DFT results

[r2SCAN+rVV10] ZnGa3Sb4 (space group I-42m) (remark: metallic, and in good metals electrons carry most of the heat): bulk over shear modulus = 2.51, longitudinal sound speed = 3.86 km/s, transverse sound speed = 1.97 km/s, mean sound speed = 2.20 km/s, Debye temperature = 216 K, minimum lattice thermal conductivity = 0.47 W/(m K)
[r2SCAN] cubic TiNbCr4 intermetallic (space group No. 216) (remark: metallic, and in good metals electrons carry most of the heat): bulk over shear modulus = 2.79, longitudinal sound speed = 6.86 km/s, transverse sound speed = 3.38 km/s, mean sound speed = 3.79 km/s, Debye temperature = 474 K, minimum lattice thermal conductivity = 1.3 W/(m K)
[r2SCAN] ScZrTa2C4 (space group I4/mmm) (remark: metallic, and in good metals electrons carry most of the heat): bulk over shear modulus = 1.29, longitudinal sound speed = 7.55 km/s, transverse sound speed = 4.65 km/s, mean sound speed = 5.13 km/s, Debye temperature = 672 K, minimum lattice thermal conductivity = 1.8 W/(m K)
[r2SCAN] tetragonal Y2Pd2B2CN (space group No. 99) (remark: metallic, and in good metals electrons carry most of the heat): bulk over shear modulus = 1.96, longitudinal sound speed = 6.43 km/s, transverse sound speed = 3.55 km/s, mean sound speed = 3.95 km/s, Debye temperature = 497 K, minimum lattice thermal conductivity = 1.3 W/(m K)
[r2SCAN] tetragonal LaMn2Si2B (space group No. 123) (remark: metallic, and in good metals electrons carry most of the heat): bulk over shear modulus = 1.26, longitudinal sound speed = 6.39 km/s, transverse sound speed = 3.97 km/s, mean sound speed = 4.37 km/s, Debye temperature = 520 K, minimum lattice thermal conductivity = 1.3 W/(m K)
[r2SCAN] tetragonal TiMnCo2Ir2In2 (space group No. 115) (remark: metallic, and in good metals electrons carry most of the heat): bulk over shear modulus = 2.54, longitudinal sound speed = 4.75 km/s, transverse sound speed = 2.41 km/s, mean sound speed = 2.70 km/s, Debye temperature = 327 K, minimum lattice thermal conductivity = 0.88 W/(m K)
[r2SCAN] CaCu5-type GdFe5 (remark: metallic, and in good metals electrons carry most of the heat): bulk over shear modulus = 1.86, longitudinal sound speed = 5.01 km/s, transverse sound speed = 2.80 km/s, mean sound speed = 3.12 km/s, Debye temperature = 376 K, minimum lattice thermal conductivity = 0.97 W/(m K)
[r2SCAN] orthorhombic magnesium gallium tantalum nitride (Mg2GaTaN4) (space group No. 31): bulk over shear modulus = 2.17, longitudinal sound speed = 6.42 km/s, transverse sound speed = 3.43 km/s, mean sound speed = 3.83 km/s, Debye temperature = 490 K, minimum lattice thermal conductivity = 1.4 W/(m K)
[r2SCAN] tetragonal AuAlSn intermetallic (space group No. 129) (remark: metallic, and in good metals electrons carry most of the heat): bulk over shear modulus = 4.66, longitudinal sound speed = 3.56 km/s, transverse sound speed = 1.46 km/s, mean sound speed = 1.65 km/s, Debye temperature = 177 K, minimum lattice thermal conductivity = 0.47 W/(m K)
[r2SCAN] orthorhombic yttrium niobium oxide (Y3NbO7) (space group No. 20): bulk over shear modulus = 1.76, longitudinal sound speed = 6.93 km/s, transverse sound speed = 3.94 km/s, mean sound speed = 4.38 km/s, Debye temperature = 550 K, minimum lattice thermal conductivity = 1.5 W/(m K)
[r2SCAN+rVV10] hexagonal Sr6ZnBi2 intermetallic (space group No. 189) (remark: metallic, and in good metals electrons carry most of the heat): bulk over shear modulus = 1.64, longitudinal sound speed = 3.13 km/s, transverse sound speed = 1.81 km/s, mean sound speed = 2.01 km/s, Debye temperature = 178 K, minimum lattice thermal conductivity = 0.33 W/(m K)
[r2SCAN] hexagonal chromium phosphide (Cr2P) (space group No. 189) (remark: metallic, and in good metals electrons carry most of the heat): bulk over shear modulus = 1.37, longitudinal sound speed = 6.08 km/s, transverse sound speed = 3.70 km/s, mean sound speed = 4.08 km/s, Debye temperature = 514 K, minimum lattice thermal conductivity = 1.3 W/(m K)
[r2SCAN] monoclinic Ca2RhSbO6 (space group No. 14): bulk over shear modulus = 2.13, longitudinal sound speed = 7.07 km/s, transverse sound speed = 3.80 km/s, mean sound speed = 4.24 km/s, Debye temperature = 556 K, minimum lattice thermal conductivity = 1.6 W/(m K)
[r2SCAN] tetragonal TiW8 intermetallic (space group No. 139) (remark: metallic, and in good metals electrons carry most of the heat): bulk over shear modulus = 2.03, longitudinal sound speed = 5.25 km/s, transverse sound speed = 2.86 km/s, mean sound speed = 3.19 km/s, Debye temperature = 378 K, minimum lattice thermal conductivity = 0.97 W/(m K)
[r2SCAN] orthorhombic LiCdPO4 (space group No. 33): bulk over shear modulus = 2.23, longitudinal sound speed = 5.34 km/s, transverse sound speed = 2.83 km/s, mean sound speed = 3.16 km/s, Debye temperature = 416 K, minimum lattice thermal conductivity = 1.2 W/(m K)
[r2SCAN] rhombohedral YPd4Al3 intermetallic (space group No. 166) (remark: metallic, and in good metals electrons carry most of the heat): bulk over shear modulus = 2.31, longitudinal sound speed = 5.10 km/s, transverse sound speed = 2.67 km/s, mean sound speed = 2.99 km/s, Debye temperature = 348 K, minimum lattice thermal conductivity = 0.89 W/(m K)